Computed values

Calculations on tetragonal InFe2Mn in P4/mmm with PBEsol+DMFT yield a maximum PM-phase persistent d-shell moment of 3.016 μ_B and a largest instantaneous d-shell moment m_inst of 3.297 μ_B. Calculations on monoclinic Al2Ca3Ge4 in C2/m with r2SCAN yield an elastic constant C44 of 37.5 GPa, an elastic constant C55 of 37.1 GPa, an elastic constant C66 of 24.1 GPa, an elastic constant C15 of 7.7 GPa, an elastic constant C25 of -6.4 GPa and an elastic constant C35 of 7.2 GPa.